Calculated properties

Within r2SCAN+U, Ni1 O14 P5 [P21/c, no. 14] is found to have a net magnetic moment of 3.0 μB per formula unit.

Within r2SCAN meta-GGA, O3 Sr1 Zr1 [R-3c, no. 167] is found to have a net magnetic moment of 0.00 μB per formula unit.

Within r2SCAN meta-GGA, B1 Fe1 W1 [Pnma, no. 62] is found to have a net magnetic moment of 0.00 μB per formula unit.

Within optB88-vdW, Co2 Se3 [Pbcn, no. 60] is found to have a net magnetic moment of 0.00 μB per formula unit.

As2 Se3 [R-3m, no. 166] was studied in r2SCAN+rVV10, where its net magnetic moment equals 0.00 μB per formula unit.

Within HSE06 hybrid DFT, In2 O7 W2 [C2/c, no. 15] is found to have a net magnetic moment of 0.00 μB per formula unit.

B2 MgAg [Pm-3m] was studied in r2SCAN meta-GGA, where its net magnetic moment equals 0.00 μB per formula unit.

Cs1 Nb1 O3 [R-3, no. 148] was studied in HSE06 hybrid DFT, where its net magnetic moment equals 0.00 μB per formula unit.

Within r2SCAN-L, IrNi5 [C2/m] is found to have a net magnetic moment of 4.09 μB per formula unit.

Within r2SCAN meta-GGA, Li2 Na1 O3 V1 [P42/mnm, no. 136] is found to have a net magnetic moment of 0.16 μB per formula unit.

Within r2SCAN+rVV10, beta-Cd3TeO6 is found to have a net magnetic moment of 0.00 μB per formula unit.

KLiMgSe2 [I-4m2] was studied in HSE06 hybrid DFT, where its net magnetic moment equals 0.00 μB per formula unit.

Ag5 Se3 Tl1 [P4/mbm, no. 127] was studied in r2SCAN+rVV10, where its net magnetic moment equals 0.00 μB per formula unit.

GdCu4In [F-43m] was studied in DFT (PBE), where its net magnetic moment equals 0.00 μB per formula unit.

Ru1 Si2 [C2/m, no. 12] was studied in r2SCAN meta-GGA, where its net magnetic moment equals 0.00 μB per formula unit.

o-Zr3N4 was studied in r2SCAN meta-GGA, where its net magnetic moment equals 0.00 μB per formula unit.

Within r2SCAN+rVV10, Al1 Mn1 [Pm-3m, no. 221] (remark: another spin order may be lower) is found to have a net magnetic moment of 3.21 μB per formula unit.

Within DFT (PBEsol), MnNi3Ti2O8 [R-3m] (remark: another spin order may be lower) is found to have a net magnetic moment of 10.64 μB per formula unit.

Cu6SnWSe8 [F-43m] was studied in r2SCAN+rVV10, where its net magnetic moment equals 0.00 μB per formula unit.

Within r2SCAN meta-GGA, BaLaAu3 [Cmcm] is found to have a net magnetic moment of 0.00 μB per formula unit.

Ga1 Ni9 Sr2 [Cmmm, no. 65] was studied in r2SCAN meta-GGA, where its net magnetic moment equals 3.19 μB per formula unit.

Al1 Mn8 [I4/mmm, no. 139] was studied in r2SCAN meta-GGA (remark: doubtful; another spin order may be lower), where its net magnetic moment equals 6.75 μB per formula unit.

Within r2SCAN+U, BaCo2(AsO4)2 [P-3] is found to have a net magnetic moment of 0.00 μB per formula unit.

Within r2SCAN meta-GGA, Na3Mn2VO8 [P-3m1] (remark: another spin order may be lower) is found to have a net magnetic moment of 6.01 μB per formula unit.

Within r2SCAN meta-GGA, GdNb3O6 [P6322] (remark: the magnetic order is undecided) is found to have a net magnetic moment of 7.0 μB per formula unit.

Within r2SCAN+rVV10, Co2 La3 Sn7 [Cmmm, no. 65] is found to have a net magnetic moment of 1.30 μB per formula unit.

Within SCAN, FePd3Cu3Al [P-4m2] (remark: another spin order may be lower) is found to have a net magnetic moment of 3.79 μB per formula unit.

Within r2SCAN+D4, La7 O8 Te2 [I4/mmm, no. 139] is found to have a net magnetic moment of 0.00 μB per formula unit.

RbHg3Cd3GeAs3S12 [R3] was studied in r2SCAN meta-GGA, where its net magnetic moment equals 0.00 μB per formula unit.

Co1 Mo2 Nb1 O10 [P4mm, no. 99] was studied in DFT (PBE) (remark: another spin order may be lower), where its net magnetic moment equals 4.00 μB per formula unit.

Within r2SCAN meta-GGA, V15MoC8 [Cm] is found to have a net magnetic moment of 0.00 μB per formula unit.

Co1 Hf1 [Pm-3m, no. 221] was studied in r2SCAN meta-GGA (remark: the magnetic order is undecided), where its net magnetic moment equals 0.00 μB per formula unit.